Crystal	Space group	Case	Theory	Remark	Result
V2Sn3S7Se3	P3m1	-	rVV10	-	lowest optical-branch frequency at the BZ center (negative for an imaginary mode) -80.01 cm^-1
monoclinic Sc5Zr intermetallic	Cm, monoclinic	-	DFT-r2SCAN	-	E_form 0.0 eV atom⁻¹
rhombohedral SrYBi2 intermetallic	R-3m, rhombohedral	-	r2SCAN+rVV10	-	mean Bader basin volume V_Bader of Sr 21.3 Å³; mean Bader basin volume V_Bader of Y 17.9 Å³; mean Bader basin volume V_Bader of Bi 50.0 Å³
hexagonal Hf3Ta3N8 (hafnium tantalum nitride)	P-6, hexagonal	-	DFT-r2SCAN	-	E_form -1.4 eV atom⁻¹
rhombohedral Ni2As3 (nickel arsenide)	R-3c, rhombohedral	-	DFT-r2SCAN	-	V/N 16 Å^3/atom
CaMgSc4S8	R3m	-	DFT-r2SCAN	-	hull distance 112 meV/atom; cohesive energy per atom 5.17 eV atom⁻¹; crystal density 2.59 g/cm³
tetragonal C8H24FeGe4N2S10	I-4, tetragonal	-	r2SCAN+rVV10	-	average partial charge on nitrogen by Bader partitioning -1.08 e; average partial charge on hydrogen by Bader partitioning 0.08 e; average partial charge on iron by Bader partitioning 1.11 e; average partial charge on germanium by Bader partitioning 1.40 e; average partial charge on carbon by Bader partitioning 0.23 e; average partial charge on sulfur by Bader partitioning -0.83 e
tetragonal AgBi(SeO4)2	I-4, tetragonal	-	DFT-r2SCAN	-	hull distance 0.0 meV/atom; cohesive energy per atom 3.54 eV atom⁻¹; crystal density 6.50 g/cm³; spin-orbit-corrected formation energy per atom -0.746 eV atom⁻¹
tetragonal Sr2ZrTiN4 (strontium zirconium titanium nitride)	P4mm, tetragonal	with the lattice vectors of Ba2ZrTiN4	DFT-PBEsol	-	lowest optical-branch frequency at the BZ center (negative for an imaginary mode) 70.76 cm^-1
tetragonal SrCuMnGe2 (strontium copper manganese germanide)	I-4m2, tetragonal	ε_[001] = +3%, uniaxial	PBEsol+DMFT	-	largest paramagnetic-state d-shell local moment at long times 3.128 μ_B; largest instantaneous d-electron local moment 3.365 μ_B
glassy In0.81Ge0.1Mg0.09O1.505	-	-	r2SCAN+rVV10	a learned potential made the glass	mass per unit volume 6.439 g/cm³; Young's modulus of elasticity 107.658 GPa; average cation coordination number 5.451; bond length averaged over all bonds 2.123 Å; per-atom formation energy -1.869 eV atom⁻¹
BaOs2P2	I4/mmm	-	DFT-r2SCAN	-	volume-specific absorption cross-section σ_abs/V of a small sphere in H₂O (400–700 nm) 17 μm²/μm³; volume-specific absorption cross-section σ_abs/V of a small sphere in H₂O (700–1350 nm) 5.2 μm²/μm³